DFT results

We ran mBJ on orthorhombic NbI3Br (No. 36) and found that its calculated excess of the least direct gap over the band gap in mBJ is 0.00 eV.